DFT results

When Zr₂VIn₃ [R3̄m] (at the lattice parameters of Zr₂VAl₃) is calculated with PBEsol+DMFT, the electronic specific heat coefficient is 25.248 mJ/(mol K²).